Calculated properties

Calculations on AgPuH2Cl8 in P-1 with r²SCAN+rVV10 yield a volume per atom of 24 Å^3/atom.